Simulation summary

- Rh4NbMg3 (space group I4/mmm, No. 139): r2SCAN elastic stiffness C11 273 GPa, elastic stiffness C12 95.9 GPa, elastic stiffness C13 104 GPa, elastic stiffness C33 232 GPa, elastic stiffness C44 79.6 GPa, elastic stiffness C66 78.0 GPa
- FeLu6Sb2 (space group P-62m, No. 189): r2SCAN elastic stiffness C11 125 GPa, elastic stiffness C12 45.2 GPa, elastic stiffness C13 46.4 GPa, elastic stiffness C33 101 GPa, elastic stiffness C44 57.4 GPa